crystal & symmetry & system & functional & result \\
\hline
Hf2Co5GaB2 & P4/mbm & - & DFT (r2SCAN) & bulk modulus 216 GPa \\
rutile TiO2 & - & Re_Ti center, 1/16 substitution & DD-RSH-CAM & computed gap between filled and empty levels 2.390 eV; net spin moment of the cell 3 μB; largest spin moment on one atom 1.726 μB \\